Simulation summary

Calculations on HgPbSe2 (P-6m2) with PET-OMat-S+D3(BJ) (machine-learned potential) yield a cell volume V (Z = 2) of 270.8 Å³.
Calculations on LiCoGe2 (Fm-3m) with r2SCAN meta-GGA yield a cell volume V of 202.4 Å³, a number of formula units Z of 4 and a volume per atom of 12.65 Å³.
With HSE06 hybrid DFT, we obtain for Cu3Ag2KP2 (R-3m) a cell volume V (hexagonal axes, 24 atoms) of 471.0 Å³.
With r2SCAN meta-GGA, we obtain for AlZnIrHf (F-43m) a cell volume V (16 atoms) of 250.1 Å³.
Calculations on Zn3SSe2 (Cmc21) with Stillinger-Weber (force field) yield a cell volume V (24 atoms) of 525.0 Å³.
Calculations on PbCo2LaSi (I4mm) with DFT (PBEsol) yield a cell volume V of 183.3 Å³ and a number of atoms in the cell of 10.
Calculations on PtHf (P4/nmm) with HSE06 hybrid DFT yield a cell volume V (4 atoms) of 75.80 Å³.
With r2SCAN meta-GGA, we obtain for Ni6InSn (P-6m2) a cell volume V of 100.8 Å³, a number of formula units Z of 1 and a volume per atom of 12.60 Å³.
With DFT (PBEsol), we obtain for In3AgIrTi3 (P-6) a cell volume V (8 atoms) of 144.2 Å³.
Calculations on V2WSiC4 (P3m1) with PET-OMAD-S (machine-learned potential) yield a cell volume V of 90.64 Å³, a number of formula units Z of 1 and a volume per atom of 11.33 Å³.
With r2SCAN meta-GGA, we obtain for Ti3Se4 (Cmm2) a cell volume V (Z = 2) of 289.0 Å³.
Calculations on RhIrCr2Hf4 (P4/mmm) with DFT (PBEsol) yield a cell volume V of 130.6 Å³ and a number of formula units Z of 1.
Calculations on Mn3CoN4 (C2/m) with r2SCAN meta-GGA yield a cell volume V (Z = 2) of 140.6 Å³ and a volume per atom of 8.790 Å³.
Calculations on Au2NiLa (Cmcm) with r2SCAN meta-GGA yield a cell volume V (16 atoms) of 315.2 Å³ and a volume per atom of 19.70 Å³.
Calculations on C12H12CoN8 (P21/c) with r²SCAN+rVV10 yield a cell volume V (66 atoms) of 598.6 Å³.
With r2SCAN meta-GGA, we obtain for WO3 (R-3c) a cell volume V (hexagonal axes, Z = 6) of 315.4 Å³ and a volume per atom of 13.14 Å³.